Computed values

Sc6AuIn5 (space group Cmmm); DFT (r2SCAN); hull distance 33 meV atom⁻¹; energy of cohesion 3.88 eV per atom; mass density 6.64 g/cc; E_form (SOC) -0.588 eV per atom
LaNi5Al7 (space group Imm2); DFT (r2SCAN); cell volume per atom 14 Å3/atom
Ru4Rh5 (space group I4/mmm), 99Ru Mössbauer spectrum; DFT (r2SCAN); ruthenium isomer shift referenced to metallic ruthenium 0.00 mm/s; eQV_zz(Ru) -0.02 mm/s; principal EFG component Vzz at the Ru site -0.23 ×10²¹ V/m²; asymmetry parameter of the electric field gradient at Ru 0.11
rubidium hexachloroplatinate (space group Fm-3m), H interstitial; DD-RSH-CAM; trap level Et − Ev (+/0) 2.70 eV; trap depth Ec − Et (+/0) 2.18 eV; trap level Et − Ev (0/-) 3.89 eV; trap depth Ec − Et (0/-) 0.99 eV
Au6SnSb2 (space group Fdd2); DFT (r2SCAN); ρ × λ (worst axis) 28.7 ×10⁻¹⁶ Ω m²
melt-quenched amorphous Si-Y-O-N (cation ratio Si:Y = 90:10, N/(N+O) = 0.63); r²SCAN+rVV10 (remark: a learned potential made the glass; this method failed its lab check; its conductivities tend to be low); κAF(600 K) 1.32 W/m-K
Heusler Co2TaAl; r²SCAN + spin-orbit coupling; μ_orb of Co (spins ∥ a) 0.047 Bohr magnetons; μ_orb of Ta (spins ∥ a) 0.006 Bohr magnetons; μ_orb of Al (spins ∥ a) -0.003 Bohr magnetons
cubic CuI(110)/cubic InAs(110); hybrid DFT (HSE06) (remark: not checked against measurements); valence band offset (CuI relative to InAs) -0.09 eV; conduction band offset (CuI relative to InAs) 2.16 eV
Zr2AuZn (space group P4mm); rSCAN; calculated energy band gap 0.0 eV
BaCd2F7 (space group I4/mmm); DFT (r2SCAN); mean Bader charge on barium atoms 1.73 e; mean Bader charge on cadmium atoms 1.56 e; mean Bader charge on fluorine atoms -0.69 e
LiTl2GaF6 (space group Fm-3m), (100) surface; DFT (r2SCAN); γ_surf 0.3 J/m^2
Ac2NSBr (space group C2/m); r²SCAN+rVV10 shifted to the HSE06 gap; 589 nm index of refraction with vibration direction nearly normal to (001) 2.28; refractive index n along [010] at λ = 589 nm 2.39; n (λ = 589 nm, E at 9° to a) 2.42
K2VCl5Br (space group I4mm), on the lattice of Tl2VCl5Br; DFT (r2SCAN); average DOS within approximately ±0.2 eV of the Fermi level 0.514 states/eV per atom; spin polarisation near the Fermi level 100 %; largest atomic spin magnetic moment 1.106 Bohr magnetons
Li4CdIn3 (space group Im-3m); r²SCAN+rVV10, from the Fermi surface; ⟨ħω_p⟩ 7.39 eV
K3Mg4Ga4(NO)F24·H2O (space group P1), start: HSE06; derived from G0W0@HSE06; band gap increase from HSE06 to G0W0 4.13 eV
MgSn(BO3)2 (space group R-3); DFT (r2SCAN); ε_inf 3.17; phonon contribution to the static permittivity 4.90; optical refractive index 1.78; birefringence Δn 0.123; reflectance R (hν < Eg) 0.079; electronic polarizability 9.61 Å³ per formula unit